crystal; space group; method; energy above hull (E_hull) [meV/atom]; cohesive energy (E_coh) [eV/atom]; DOS at the Fermi level [per eV per atom]; unenhanced Sommerfeld coefficient γ [mJ/(mol K²)]; density [g/cm³]
cubic Zn3Sc3O; Fd-3m; DFT-r2SCAN; 0.0; 4.00; 0.51; 8.47; 5.40